Calculated properties

HgSb2S4 [C2/m]; r2SCAN50; calculated E$_{gap}$: 4.18 eV
Ag$_{2}$Zr(BO$_{3}$)$_{2}$ [C2/m]; r²SCAN; EFG tensor eigenvalue V$_{zz}$ for Ag: 4.50 ×10²¹ V/m²; η of the EFG at Ag: 0.41; EFG tensor eigenvalue V$_{zz}$ for Zr: -3.20 ×10²¹ V/m²; η of the EFG at Zr: 0.01; abs(C$_{Q}$) for Zr: 13.6 MHz; highest NQR transition frequency for Zr: 4.09 MHz
ZrTiCuZn [Pma2]; r²SCAN; average net Bader charge per Zr atom: 1.16 e; average net Bader charge per Ti atom: 1.17 e; average net Bader charge per Cu atom: -1.26 e; average net Bader charge per Zn atom: -1.07 e
Ni$_{5}$Zn$_{2}$Ga [I4/mmm]; r²SCAN; electronic DOS at the Fermi energy: 0.54 per eV per atom
Zn2Ti3O8 [P4332], V on Ti's site; the study of a defect (r2SCAN, along one configuration coordinate); full width at half maximum of the defect emission at room temperature: 0.59 eV; defect Huang-Rhys factor S: 10.0
Ga$_{15}$CrSi$_{16}$O$_{48}$ [Cm]; r²SCAN (remark: the magnetic order is undecided); largest atom-resolved magnetic moment: 2.41 μB; magnetization: 0.04 T; FM stabilisation energy against the most favourable competing order: 0.0 meV per magnetic atom
Pb$_{4}$Sn$_{2}$S$_{3}$Se$_{3}$ [Cm]; TM (remark: doubtful: the gap is so narrow that the bands may be crossed or inverted); calculated minimum vertical band gap: 0.152 eV
BiSe$_{2}$ [C2/m]; HSE06 + spin-orbit coupling; intrinsic thermopower at room temperature with a scattering rate proportional to the density of states: -615 uV/K; intrinsic thermopower at 600 K with a scattering rate proportional to the density of states: -382 uV/K; intrinsic thermopower at 900 K with a scattering rate proportional to the density of states: -264 uV/K
LaY$_{2}$PdPt$_{2}$Sn$_{3}$ [Amm2]; r²SCAN; incompressibility: 106 GPa
Ga$_{2}$Se$_{3}$ [I4$_{1}$md], at 300 K; r2SCAN+rVV10; κ$_{lat}$: 2.7 W/(m·K); lattice thermal conductivity κ$_{pure}$ of isotopically pure material: 2.7 W/(m·K); lattice thermal conductivity at a grain size of 100 nm: 1.5 W/(m·K); lattice thermal diffusivity (D$_{lat}$): 1.9 mm²/s; C$_{V}$ per unit volume: 1.42 MJ/(m³ K); heat-capacity-weighted mean anharmonic linewidth relative to frequency (%): 1.5 [expt.: Ga2Se3 (α, F-43m): thermal conductivity 0.51 W/(m K) (300 K)]
YIn$_{3}$S$_{6}$ [P2$_{1}$/m]; HSE06; calculated minimum direct band gap: 2.18 eV; calculated fundamental gap including spin–orbit effects: 1.98 eV
K$_{2}$TlNpO$_{5}$ [Immm]; r²SCAN; EFG tensor eigenvalue V$_{zz}$ for Np: -49.6 ×10²¹ V/m²; η of the EFG at Np: 0.03